With r²SCAN+rVV10, we obtain for Rb₁₀SSe₄ (No. 87) an elastic constant (C16) of 0.8 GPa.
With r²SCAN+rVV10, we obtain for AgCaLaTe₃ (No. 11) an elastic constant (C46) of -1.9 GPa.
With DFT (r2SCAN), we obtain for In₂NiRu (No. 123) an elastic constant (C11) of 269 GPa, an elastic constant (C12) of 78.7 GPa, an elastic constant (C13) of 130 GPa, an elastic constant (C33) of 227 GPa, an elastic constant (C44) of 94.9 GPa and an elastic constant (C66) of 27.2 GPa.
With DFT (r2SCAN), we obtain for ErGeTi (No. 129) an elastic constant (C11) of 153 GPa, an elastic constant (C12) of 86.0 GPa, an elastic constant (C13) of 49.8 GPa, an elastic constant (C33) of 189 GPa, an elastic constant (C44) of 62.4 GPa and an elastic constant (C66) of 101 GPa.
Calculations on C4H9CdCl3N2O (P21/c) with r²SCAN+rVV10 yield an elastic constant (C11) of 30.7 GPa, an elastic constant (C12) of 14.0 GPa, an elastic constant (C13) of 8.1 GPa, an elastic constant (C22) of 18.9 GPa, an elastic constant (C23) of 8.4 GPa and an elastic constant (C33) of 32.2 GPa.
With r²SCAN+rVV10, we obtain for Ba3PtAs4 (Immm) an elastic constant (C11) of 85.5 GPa, an elastic constant (C12) of 28.7 GPa, an elastic constant (C13) of 32.1 GPa, an elastic constant (C22) of 93.3 GPa, an elastic constant (C23) of 46.5 GPa and an elastic constant (C33) of 78.2 GPa.
With DFT (r2SCAN), we obtain for La₂NNiPd (No. 123) an elastic constant (C11) of 155 GPa, an elastic constant (C12) of 65.7 GPa, an elastic constant (C13) of 73.8 GPa, an elastic constant (C33) of 205 GPa, an elastic constant (C44) of 22.6 GPa and an elastic constant (C66) of 37.5 GPa.
Calculations on β-O₈Pb₃V₂ with DFT (r2SCAN) yield an elastic constant (C11) of 118 GPa, an elastic constant (C12) of 39.8 GPa, an elastic constant (C13) of 24.6 GPa, an elastic constant (C22) of 53.0 GPa, an elastic constant (C23) of 34.7 GPa and an elastic constant (C33) of 94.9 GPa.
With r²SCAN+rVV10, we obtain for C₂₅H₂₇N₃O₄ (No. 1) an elastic constant (C11) of 14.5 GPa, an elastic constant (C12) of 8.7 GPa, an elastic constant (C13) of 8.2 GPa, an elastic constant (C22) of 15.4 GPa, an elastic constant (C23) of 10.4 GPa and an elastic constant (C33) of 17.6 GPa.
With DFT (r2SCAN), we obtain for La6ScZn2 (C2/m) an elastic constant (C11) of 56.3 GPa, an elastic constant (C12) of 22.5 GPa, an elastic constant (C13) of 23.4 GPa, an elastic constant (C22) of 57.5 GPa, an elastic constant (C23) of 21.5 GPa and an elastic constant (C33) of 54.8 GPa.
With r²SCAN+U and HSE06, we obtain for FeLaO₆SnZn (No. 7) an elastic constant (C46) of -6.8 GPa.
Calculations on Y3GeOS (P21/m) with DFT (r2SCAN) yield an elastic constant (C44) of 37.9 GPa, an elastic constant (C55) of 39.2 GPa, an elastic constant (C66) of 68.5 GPa, an elastic constant (C15) of -3.1 GPa, an elastic constant (C25) of -5.7 GPa and an elastic constant (C35) of -11.6 GPa.
With DFT (r2SCAN), we obtain for AsMgPSi (No. 9) an elastic constant (C46) of -0.9 GPa.
Calculations on SnV3O8 (Cm) with r²SCAN+U and HSE06 yield an elastic constant (C46) of -8.5 GPa.
Calculations on Ba₂MgSn₃ (No. 8) with DFT (r2SCAN) yield an elastic constant (C46) of -3.3 GPa.
Calculations on AsGeIr₂La (No. 129) with DFT (r2SCAN) yield an elastic constant (C11) of 256 GPa, an elastic constant (C12) of 105 GPa, an elastic constant (C13) of 123 GPa, an elastic constant (C33) of 248 GPa, an elastic constant (C44) of 71.8 GPa and an elastic constant (C66) of 65.2 GPa.
With DFT (r2SCAN), we obtain for Al₂Mo₂V₅ (No. 2) an elastic constant (C26) of 7.3 GPa and an elastic constant (C36) of 18.0 GPa.
Calculations on Ni₂Se₂Tl (No. 139) with DFT (r2SCAN) yield an elastic constant (C11) of 91.0 GPa, an elastic constant (C12) of 29.3 GPa, an elastic constant (C13) of 33.1 GPa, an elastic constant (C33) of 60.9 GPa, an elastic constant (C44) of 14.0 GPa and an elastic constant (C66) of 32.4 GPa.
Calculations on La₃Pd₂Zn₉ (No. 71) with DFT (r2SCAN) yield an elastic constant (C11) of 140 GPa, an elastic constant (C12) of 60.5 GPa, an elastic constant (C13) of 54.1 GPa, an elastic constant (C22) of 110 GPa, an elastic constant (C23) of 57.0 GPa and an elastic constant (C33) of 122 GPa.
With DFT (r2SCAN), we obtain for AuCa₂Ge (No. 11) an elastic constant (C11) of 89.2 GPa, an elastic constant (C12) of 35.6 GPa, an elastic constant (C13) of 33.6 GPa, an elastic constant (C22) of 102 GPa, an elastic constant (C23) of 31.7 GPa and an elastic constant (C33) of 70.4 GPa.
Calculations on Ge₆La₂Mn₆Sr (No. 139) with DFT (r2SCAN) yield an elastic constant (C11) of 152 GPa, an elastic constant (C12) of 26.6 GPa, an elastic constant (C13) of 43.5 GPa, an elastic constant (C33) of 117 GPa, an elastic constant (C44) of 58.6 GPa and an elastic constant (C66) of 48.6 GPa.
With r²SCAN+U, we obtain for MnO₈SbTi₂ (No. 65) an elastic constant (C44) of 95.1 GPa, an elastic constant (C55) of 56.6 GPa and an elastic constant (C66) of 39.7 GPa.
With DFT (r2SCAN), we obtain for AgPt₂Sr₆ (No. 162) an elastic constant (C11) of 39.6 GPa, an elastic constant (C12) of 18.1 GPa, an elastic constant (C13) of 16.4 GPa, an elastic constant (C33) of 37.2 GPa, an elastic constant (C44) of 11.0 GPa and an elastic constant (C15) of -0.9 GPa.
With r²SCAN+U, we obtain for VP4O12 (P21) an elastic constant (C46) of -4.4 GPa.